When TiIrPdCu (F-43m, cubic) is calculated with r2SCAN meta-GGA, the volume of the unit cell is 223.4 Å³ and the number of formula units Z is 4.

We ran DFT-LDA on elemental tin (Fm-3m, cubic) and found that its volume of the conventional unit cell (4 atoms) is 103.0 Å³.

We ran r2SCAN meta-GGA on Fe8Co4PbGe3 (P-43m, cubic) and found that its cell volume (Z = 1) is 195.4 Å³.

When Sn4TeS7 (P3m1, trigonal) is calculated with r²SCAN+D3(BJ), the volume of the conventional unit cell is 293.8 Å³ and the number of formula units Z is 1.